Computed values

film of WC(10-10) on Cu2S(101) | r2SCAN+rVV10 | shortest distance across the interface 1.79 angstrom | interface dipole Δ 0.87 eV
Zr4PdAg (P4/mmm) | r2SCAN | density 7.753 g cm⁻³ | average nearest-neighbour interatomic distance 2.957 angstrom | unit-cell parameter a 3.302 angstrom | lattice parameter c 11.37 angstrom | ⟨d⟩ from the Ag site to its 8 NNs 3.017 angstrom